We ran HSE06 with spin–orbit coupling on mobile holes (h⁺) in orthorhombic NaBF₄ (remark: The holes are so heavy that they may hop rather than move in bands, which the calculation assumes) and found that its Seebeck coefficient at 600 K and a carrier concentration of 1e+18 cm⁻³ is 893 μV K⁻¹, its Seebeck coefficient at 600 K and a carrier concentration of 1e+19 cm⁻³ is 695 μV K⁻¹, its Seebeck coefficient at 600 K and a carrier concentration of 1e+20 cm⁻³ is 496 μV K⁻¹ and its Seebeck coefficient at 600 K and a carrier concentration of 1e+21 cm⁻³ is 299 μV K⁻¹.
We ran r²SCAN+rVV10 on P6/mmm SrPd5(0001) on Fm-3m LaTe(100) and found that its interfacial work of separation is 2.81 J m⁻², its shortest distance across the interface is 2.55 angstrom and its ΔΦ (SrPd₅ relative to LaTe) is 2.27 eV.
We ran r²SCAN on Ag₂PO₄ in I4/mmm, No. 139 and found that its principal EFG component Vzz at the Ag site is 12.5 ×10²¹ V/m², its (Vxx − Vyy)/Vzz at the Ag site is 0.25, its principal EFG component Vzz at the P site is 0.39 ×10²¹ V/m², its (Vxx − Vyy)/Vzz at the P site is 0.00, its principal EFG component Vzz at the O site is -8.09 ×10²¹ V/m² and its (Vxx − Vyy)/Vzz at the O site is 0.88.
We ran r²SCAN+U on a disordered solid solution of Sr₂Co₀.₇₅Ca₀.₂₅WO₆ in P1̄, No. 2 and found that its average magnitude of the local Co spin moment (atomic spheres) is 2.63 μB.
When Zn₃La₂Si in Fmmm, No. 69 is calculated with r²SCAN, the bulk modulus is 68 GPa.
When Sc3Pd2Zn7 in R-3m is calculated with r²SCAN, the ε″ (interband, 3 eV) is 12 and the ε″ (interband, 5 eV) is 7.1.
We ran LDA on F substituting for N in Ti2AlN in P63/mmc (1 in 8) (remark: doubtful: it includes the strain energy of another functional's geometry) and found that its substitution energy E_sub is 1.65 eV.
When P63mc AlN(11-20) on P42/mbc SeO2(100) is calculated with r²SCAN+rVV10, the interfacial work of separation is 1.04 J m⁻², the shortest distance across the interface is 1.81 angstrom and the interface dipole potential step ΔV is -0.550 eV.
We ran r²SCAN on Zn2SiSe4 in I-42m and found that its bulk modulus is 43 GPa.
When C₅H₅AgO₄ in P2₁, No. 4 is calculated with r²SCAN+rVV10, the bulk modulus is 18 GPa.
When GaRa₂GeN in P2₁/m, No. 11 is calculated with r²SCAN+rVV10, the 4p-projected electron count per Ge site in the occupied bands is 3.5, the VBM-referenced center of mass of the occupied Ge 4p partial DOS is -1.36 eV, the 2p-projected electron count per N site in the occupied bands is 4.5 and the VBM-referenced center of mass of the occupied N 2p partial DOS is -2.08 eV.
We ran r²SCAN on BaNdCuO₅B in P4bm, No. 100 (remark: 4f levels left out; 4f moments left out) and found that its band gap pressure coefficient is 5.7 meV/GPa, its computed volume deformation potential of the band gap aV is -0.65 eV, its computed dE_g^dir/d ln V is 0.56 eV, its logarithmic volume derivative of the magnetic moment is 0.00 and its bulk modulus (K) is 114 GPa.